Calculated properties

Pt3Ni [P4/mmm], +1.6% uniaxial strain along [001] by EAM (force field) → mean atomic volume 13.9 Å³/atom
Li(NH₃)B₃H₈ [Cc] by r2SCAN+rVV10 and r2SCAN → conduction-band Fröhlich electron–phonon coupling constant 3.33, electron polaron binding energy 122 meV, polaron effective mass m*p (electron) 2.1 m₀, effective longitudinal optical phonon frequency 35 meV
K2MgHfSe4 [P2/m] by r2SCAN+rVV10 → 3p-projected electron count per K site in the occupied bands 6.0, band center ε_3p − E_VBM of occupied K states -13.58 eV, 5d-projected electron count per Hf site in the occupied bands 2.5, 4p-projected electron count per Se site in the occupied bands 5.0, band center ε_4p − E_VBM of occupied Se states -1.97 eV
intermetallic Sc₂Zn₁₆Ga [R3m] by r²SCAN → wavelength of the dip in reflectivity 650 nm, reflectance at the dip 59 %
intermetallic Ti₄Ru₅Sn [P4/mmm] by r²SCAN → mean atomic volume 14.8 Å³/atom
Ba₄PtTi₂O₁₀ (barium platinum titanium oxide) [Cmce], at 600 K by r²SCAN → upper cut-off frequency enclosing 50% of the integrated spectral thermal conductivity κ(ω) for 100 nm grains 65 cm^-1, upper cut-off frequency enclosing 90% of the integrated spectral thermal conductivity κ(ω) for 100 nm grains 460 cm^-1
NaTlSeS2 [Cc] by PBEsol (remark: doubtful) → average high-frequency dielectric constant 9.728, orientationally averaged refractive index in the long-wavelength limit 3.119
Cs₂LiMnCl₆ (cesium lithium manganese chloride) [C2/m] by r2SCAN+U+rVV10 → μ_Mn 3.77 Bohr magnetons
intermetallic Sc₃Bi₂ [P4/m] by r2SCAN+rVV10 → worst-axis resistivity scaling figure of merit ρ0 × λ 61.9 ×10⁻¹⁶ Ω m², transport spin polarization 9 %
CoSi₄ (cobalt silicide) [I4/mmm] by PBEsol → ΔHf -0.29 eV atom⁻¹
BaNi3Al2 [P6/mmm] by r²SCAN → worst-axis resistivity scaling figure of merit ρ0 × λ 33.4 ×10⁻¹⁶ Ω m²
BaGeF6 [Fm-3m] by r²SCAN → ε(0) 4.6